First-principles data

When a neutral Al vacancy in In3Al2AsSb4 (space group C2) (30-atom cell) is calculated with DFT (r2SCAN), the mean outward relaxation of the nearest neighbours around the defect is -0.276 angstrom and the largest displacement of a host atom is 0.380 angstrom.

We ran DFT (r2SCAN) on a neutral Hf vacancy defect (VHf) in tetragonal GeHfTi (space group P4/nmm, #129) (24-atom cell) and found that its mean outward relaxation of the nearest neighbours around the defect is -0.036 angstrom and its largest displacement of a host atom is 0.046 angstrom.

We ran DFT (r2SCAN) on a neutral In vacancy defect (VIn) (site 3 of 4) in tetragonal In11La3Pd (space group P4/mmm, #123) (30-atom cell) and found that its mean outward relaxation of the nearest neighbours around the defect is -0.025 angstrom and its largest displacement of a host atom is 0.092 angstrom.

We ran DFT (r2SCAN) on a neutral Ir vacancy defect (VIr) in hexagonal Ir2Mg3RhSn3 (space group P-62m, #189) (27-atom cell) and found that its mean outward relaxation of the nearest neighbours around the defect is 0.031 angstrom and its largest displacement of a host atom is 0.156 angstrom.

We ran DFT (r2SCAN) on a neutral Ta vacancy defect (VTa) in orthorhombic LaN4Ta2 (space group Cmcm, #63) (42-atom cell) and found that its mean outward relaxation of the nearest neighbours around the defect is 0.162 angstrom and its largest displacement of a host atom is 0.255 angstrom.

When a neutral Cs vacancy defect (VCs) (3-fold site) in triclinic AuCdCs2O (space group P-1, #2) (30-atom cell) is calculated with DFT (r2SCAN), the mean outward relaxation of the nearest neighbours around the defect is 0.182 angstrom and the largest displacement of a host atom is 1.442 angstrom.

When a neutral Cd vacancy (next to 3 S and 1 Te) in Mg3Cd3S4Te2 (space group P3m1) (48-atom cell) is calculated with DFT (r2SCAN), the mean outward relaxation of the nearest neighbours around the defect is -0.132 angstrom and the largest displacement of a host atom is 0.285 angstrom.

When a neutral Ir vacancy (site 2 of 3) in Sc6Ir5Pt (space group Cmmm) (36-atom cell) is calculated with DFT (r2SCAN), the mean outward relaxation of the nearest neighbours around the defect is -0.025 angstrom and the largest displacement of a host atom is 0.057 angstrom.

We ran r²SCAN+D3(BJ) on a neutral I vacancy defect (VI) in paraelectric antimony sulfoiodide (24-atom cell) and found that its mean outward relaxation of the nearest neighbours around the defect is -0.128 angstrom and its largest displacement of a host atom is 0.195 angstrom.

We ran DFT (r2SCAN) on a neutral Al vacancy in Zr2AlC (space group R-3m) (28-atom cell) and found that its mean outward relaxation of the nearest neighbours around the defect is 0.062 angstrom and its largest displacement of a host atom is 0.127 angstrom.

When a neutral Cr antisite on the Ti site (CrTi) in cubic ordered Hf0.5Ti0.5Cr2 (space group F-43m, #216) (24-atom cell) is calculated with DFT (r2SCAN), the mean outward relaxation of the nearest neighbours around the defect is -0.014 angstrom and the largest displacement of a host atom is 0.016 angstrom.

We ran DFT (PBEsol) on a neutral Co antisite on the Al site (CoAl) (8-fold site) in orthorhombic Al3Co2Ni2Pt (space group Cmmm, #65) (32-atom cell) and found that its mean outward relaxation of the nearest neighbours around the defect is -0.011 angstrom and its largest displacement of a host atom is 0.028 angstrom.

We ran hybrid DFT (HSE06) on a neutral O vacancy (3-fold site) in Lu2Ti2O7 (space group C2/m) (33-atom cell) and found that its mean outward relaxation of the nearest neighbours around the defect is 0.022 angstrom and its largest displacement of a host atom is 0.110 angstrom.

We ran rVV10 on a neutral S vacancy defect (VS) in monoclinic AgAuS (space group P2_1/m, #11) (36-atom cell) and found that its mean outward relaxation of the nearest neighbours around the defect is -0.232 angstrom and its largest displacement of a host atom is 0.281 angstrom.

When a neutral O vacancy defect (VO) (4-fold site) in orthorhombic BiFeO4 (space group Cmmm, #65) (24-atom cell) is calculated with DFT (r2SCAN) (remark: doubtful: the cell, or its vacuum, may be too small for this result), the mean outward relaxation of the nearest neighbours around the defect is -0.268 angstrom.

When a neutral Ru antisite on the Al site (RuAl) (8-fold site) in tetragonal Al6CoNi2Ru3 (space group I4/mmm, #139) (24-atom cell) is calculated with DFT (r2SCAN), the mean outward relaxation of the nearest neighbours around the defect is 0.033 angstrom and the largest displacement of a host atom is 0.057 angstrom.